First-principles data

Pu3LaBa4O12 (Im-3m, #229) | HSE06 | calculated band gap 1.00 eV
Mn3ScSi (C2/m, #12) | r2SCAN | calculated band gap 0.00 eV
HfInCuSeS2 (Cmcm, #63) | HSE06 | calculated band gap 1.30 eV
BeCN2 (I-42d) | HSE06 | calculated band gap 5.80 eV
MgLiCs2AsTe (P21/m, #11) | HSE06 | calculated band gap 2.16 eV
Pd3Ca2Ge (R-3m, #166) | HSE06 | calculated band gap 0.00 eV
K5LiAs2 (P63/mmc) | HSE06 | calculated band gap 0.84 eV
La6GeBi2Te3 (C2/m) | r²SCAN+rVV10 | calculated band gap 0.00 eV